Computed values

MACE-MPA-0 (machine-learned potential) run on WTa2N3 [P-6, hexagonal] finished: unit cell volume (Z = 1) = 64.90 Å³
r2SCAN+rVV10 run on ZrReS4 [C2/m] finished: unit cell volume = 481.8 Å³, number of formula units Z = 4
SevenNet-l3i5 (machine-learned potential) run on ordered In0.6Al0.4As0.8Sb0.2 [R3m, rhombohedral] finished: unit cell volume (hexagonal axes) = 859.5 Å³, number of atoms in the cell = 30
r²SCAN run on Rh8Ca3B6 [Fmmm, orthorhombic] finished: unit cell volume (Z = 4) = 909.8 Å³
LDA run on W4S3Se5 [P3m1, trigonal] finished: unit cell volume = 222.1 Å³, number of formula units Z = 1
r²SCAN run on TiSc2N3 [I4/mmm, tetragonal] finished: unit cell volume = 127.9 Å³, number of formula units Z = 2
PBE+D3(BJ) run on AlIn2Sb3 [P3m1, trigonal] finished: unit cell volume (6 atoms) = 198.8 Å³
GGA-PBEsol run on Ag3TeSe4 [Pmn2_1, orthorhombic] finished: unit cell volume = 431.1 Å³, number of atoms in the cell = 16, volume per atom = 26.95 Å³